Simulation summary

Calculations on Ge1 Pu3 (P4mm) with rMS-RPBEl yield a total spin moment of 0.00 μB per formula unit.
With r²SCAN+U, we obtain for Li2 Mg2 Mn1 Mo2 Ni1 O8 (C222) a total spin moment of 0.00 μB per formula unit.
Calculations on Al2 Ru3 Zr1 (Cmmm) with r2SCAN yield a total spin moment of 0.00 μB per formula unit.
Calculations on H2 K10 La9 Na1 O18 (C2/m) with r2SCAN yield a total spin moment of 0.00 μB per formula unit.
Calculations on As1 F1 Ge1 S3 (C2/m) with r²SCAN+rVV10 yield a total spin moment of 0.00 μB per formula unit.
With r2SCAN, we obtain for Sc1 Si1 Y1 (I4/mmm) a total spin moment of 0.83 μB per formula unit.
Calculations on PdFe (Pm-3m) with MS2 (remark: not the ground state) yield a total spin moment of 3.49 μB per formula unit.
With r2SCAN, we obtain for Ba5Pd4S (P-4m2) a total spin moment of 0.00 μB per formula unit.
Calculations on K1 Ni1 O2 (C2/m) with r2SCAN (remark: the magnetic order is undecided) yield a total spin moment of 0.00 μB per formula unit.
With r2SCAN, we obtain for Co1 Cu1 Sc2 Sn2 (P3m1) a total spin moment of 0.00 μB per formula unit.
With r2SCAN, we obtain for HoMn2 (P63/mmc) (remark: 4f moments left out) a total spin moment of 0.00 μB per formula unit.
With r2SCAN, we obtain for Mo2C (I41/amd) a total spin moment of 0.00 μB per formula unit.
With r²SCAN+rVV10, we obtain for SrSn3Se4 (Pm) a total spin moment of 0.00 μB per formula unit.
Calculations on As3 P1 Sn2 (Imm2) with HSE06 yield a total spin moment of 0.00 μB per formula unit.
Calculations on Si2 Th3 (P4/mbm) with optB86b-vdW yield a total spin moment of 0.00 μB per formula unit.
Calculations on Ge1 La1 Ru1 (P4/nmm) with PBEsol yield a total spin moment of 0.00 μB per formula unit.
With r²SCAN+rVV10, we obtain for Ba1 Bi1 Cu1 (P6$_{3}$/mmc) a total spin moment of 0.00 μB per formula unit.
With r²SCAN+rVV10, we obtain for potassium hexachloroniobate(V) (KNbCl$_{6}$) (I$\bar{4}$) a total spin moment of 0.00 μB per formula unit.
With r2SCAN, we obtain for K2 Pt1 (P6$_{3}$/mmc) a total spin moment of 0.00 μB per formula unit.
Calculations on δ-yttrium dihydride (Fm$\bar{3}$m) with r2SCAN yield a total spin moment of 0.00 μB per formula unit.
With PBE, we obtain for Al1 Fe2 Ga2 Lu1 (P6/mmm) (remark: another spin order may be lower) a total spin moment of 3.04 μB per formula unit.
Calculations on TmPt2 (Fd-3m) with PBE (remark: 4f moments left out) yield a total spin moment of 0.00 μB per formula unit.
With r2SCAN, we obtain for Ge4 La3 Pd4 (Immm) a total spin moment of 0.00 μB per formula unit.
With r2SCAN, we obtain for Ir1 La2 Li1 O6 (P2$_{1}$/c) a total spin moment of 0.00 μB per formula unit.
With rev-vdW-DF2, we obtain for La2FeAlO6 (P4/mmm) (remark: another spin order may be lower) a total spin moment of 2.23 μB per formula unit.
With r2SCAN, we obtain for C3 Cr1 Si1 Ti1 (P3m1) (remark: another spin order may be lower) a total spin moment of 2.00 μB per formula unit.
Calculations on Mg5Ta4O15 (P3c1) with HSE06 yield a total spin moment of 0.00 μB per formula unit.
With r2SCAN, we obtain for Nb1 Rh5 (Cmmm) a total spin moment of 0.00 μB per formula unit.
With r2SCAN, we obtain for Co3 Ga3 H2 Zr3 (P$\bar{6}$2m) a total spin moment of 0.89 μB per formula unit.
With r²SCAN+rVV10, we obtain for Eu2MgH2O2 (I4/mmm) a total spin moment of 14.0 μB per formula unit.
Calculations on Co1 Fe4 O8 Zn1 (R3m) with HSE06 (remark: the magnetic order is undecided) yield a total spin moment of 13.00 μB per formula unit.
With HSE06, we obtain for B2 Cu2 Se5 Zn1 (C2) a total spin moment of 0.00 μB per formula unit.